Calculated properties

[DFT (r2SCAN)] Ti9SnO20 (space group I-4): magnetic moment per formula unit = 0.00 μB
[DFT (r2SCAN)] Dy3Ni7B2 (dysprosium nickel boride) (space group No. 194) (remark: 4f moments left out): magnetic moment per formula unit = 0.00 μB
[DFT (r2SCAN)] Al8SbAs7 (space group No. 216): magnetic moment per formula unit = 0.00 μB
[DFT (r2SCAN)] Ca3OsN3 (calcium osmium nitride) (space group No. 63): magnetic moment per formula unit = 0.00 μB
[r2SCAN+D4] GaTeBr (space group Pnnm): magnetic moment per formula unit = 0.00 μB
[DFT (r2SCAN)] Li2Rh2US6 (lithium rhodium uranium sulfide) (space group No. 12): magnetic moment per formula unit = 0.00 μB
[r2SCAN+U] Mn2Am3Sb3O14 (space group No. 166): magnetic moment per formula unit = 18.00 μB
[r2SCAN+rVV10] BiSbF6 (space group No. 146): magnetic moment per formula unit = 0.00 μB
[rVV10] Cr2CSn (space group P63/mmc) (remark: another spin order may be lower): magnetic moment per formula unit = 1.84 μB
[DFT (r2SCAN)] PdZn2 (space group Pnma): magnetic moment per formula unit = 0.00 μB
[r2SCAN+U+rVV10] Cu(AsF6)2 (space group P-1): magnetic moment per formula unit = 0.00 μB
[r2SCAN+U] ferrous sulfite (FeSO3) (space group No. 62): magnetic moment per formula unit = 0.00 μB
[r2SCAN+rVV10] Sb4SeS2 (space group No. 166): magnetic moment per formula unit = 0.00 μB
[r2SCAN+U] LiSr7W16O48 (lithium strontium tungsten oxide) (space group No. 1): magnetic moment per formula unit = 15.00 μB
[DFT (r2SCAN)] LiAg2VO4 (lithium silver vanadium oxide) (space group No. 14): magnetic moment per formula unit = 0.00 μB
[DFT (r2SCAN)] intermetallic Co3Cu (space group No. 166) (remark: the magnetic order is undecided): magnetic moment per formula unit = 0.00 μB
[DFT (r2SCAN)] intermetallic CrAl6 (space group No. 63): magnetic moment per formula unit = 0.00 μB
[DFT (r2SCAN)] LiCo2O4 (lithium cobalt oxide) (space group No. 227): magnetic moment per formula unit = 1.00 μB
[r2SCAN+rVV10] ThHfBr2Cl6 (space group C2): magnetic moment per formula unit = 0.00 μB
[DFT (PBEsol)] LiMgGe (lithium magnesium germanide) (space group No. 59): magnetic moment per formula unit = 0.00 μB
[hybrid DFT (HSE06)] FeAlO4 (space group P21/c) (remark: not the ground state): magnetic moment per formula unit = 3.0 μB
[r2SCAN+rVV10] AgSe2O5 (space group C2/c): magnetic moment per formula unit = 0.00 μB
[DFT (r2SCAN)] CsSrAs (cesium strontium arsenide) (space group No. 129): magnetic moment per formula unit = 0.00 μB
[PBEsol+SOC] Gd2MnCo2 (space group Immm) (remark: another spin order may be lower): magnetic moment per formula unit = 11.07 μB
[DFT (PBE)] LaRuB (lanthanum ruthenium boride) (space group No. 129): magnetic moment per formula unit = 0.00 μB
[DFT (r2SCAN)] Hf6NbN7 (hafnium niobium nitride) (space group No. 148): magnetic moment per formula unit = 0.00 μB
[r2SCAN+U] CuMgGe2O6 (space group No. 15): magnetic moment per formula unit = 0.00 μB
[PBEsol+SOC] PtPdNiGa (space group Pmmm): magnetic moment per formula unit = 0.44 μB
[r2SCAN+rVV10] Rb2LiSbCl6 (space group No. 164): magnetic moment per formula unit = 0.00 μB
[DFT (PBEsol)] FeNiP (space group P4/nmm) (remark: other calculations of this phase find no net moment): magnetic moment per formula unit = 0.91 μB
[r2SCAN+U] CoV2O5 (cobalt vanadium oxide) (space group No. 15): magnetic moment per formula unit = 5.00 μB
[HSEsol] AgBSe2 (space group I-42d): magnetic moment per formula unit = 0.00 μB